When a Zr interstitial (Zr_{i}) in monoclinic ZrO2 (No. 14) is calculated with r2SCAN with HSE06 band edges (remark: further charges may be stable), the (4+/3+) CTL above the VBM is 2.86 eV, the (4+/3+) CTL below the CBM is 2.34 eV, the (3+/2+) CTL above the VBM is 3.54 eV, the (3+/2+) CTL below the CBM is 1.67 eV, the (2+/+) CTL above the VBM is 3.92 eV and the (2+/+) CTL below the CBM is 1.28 eV.

When γ-Ca2SiO4 (Pnma) is calculated with r²SCAN, the elongation of the Wulff shape is 1.068, the flatness of the Wulff polyhedron is 1.07, the percentage area of the main crystallographic form in the equilibrium habit is 27 %, the average surface energy of the equilibrium crystal shape is 1.17 J/m^2, the E_form (5 nm NP) is -3.201 eV atom⁻¹ and the degree of sphericity of the equilibrium crystal habit is 0.95.

We ran r2SCAN+D3(BJ) on tetradymite-type Bi2Te2Se (R-3m) (+1.5% uniaxial strain along [1-100]) and found that its frequency of the lowest Γ-point optical mode (negative values denote imaginary frequencies) is 36.54 cm^-1.

When Bi(OH)Te·2H2O (No. 8) is calculated with optB86b-vdW, the net spin moment is 0.0 μB/atom.

When Ta2GeB (P63/mmc) is calculated with r²SCAN, the volume per atom is 15 Å^3/atom.

We ran HSE06+D3 on C4H5BrClN3 (No. 2) and found that its computed band gap Eg is 3.5 eV.

We ran SG4 on BiSbO4 (No. 88) and found that its computed band gap Eg is 2.2 eV.

When Ti substituting for Sc (Ti_{Sc}) in amorphous Sc40O60 (mean over sites) is calculated with HSE06 (remark: this method missed its lab check; a learned potential made the glass; only 1 of 6 sites gave a value), the vertical transition level (0 → -1) relative to the valence band maximum is 5.59 eV and the vertical CTL (0 → -1) depth from the CBM is 0.00 eV.

We ran anisotropic Eliashberg theory in r2SCAN on L10 PdZn and found that its superconducting transition temperature from anisotropic Eliashberg theory in r2SCAN, including any correction for spin-orbit coupling is 0.0 K.

When C14H16N2 (No. 14) is calculated with r2SCAN+rVV10, the average Bader volume of C is 10.4 Å^3, the average Bader volume of H is 6.1 Å^3 and the average Bader volume of N is 13.4 Å^3.

We ran r2SCAN+U on BaW6O18 (C2/m) and found that its ΔEf is -2.3 eV atom⁻¹.

When MgGeN2 (R-3m) is calculated with SevenNet-0 (machine-learned potential), the VRH shear modulus G is 94.08 GPa, the E_VRH is 241.7 GPa, the elastic tensor component C11 is 353.2 GPa, the elastic tensor component C12 is 136.1 GPa, the elastic tensor component C13 is 81.57 GPa and the elastic tensor component C33 is 379.1 GPa.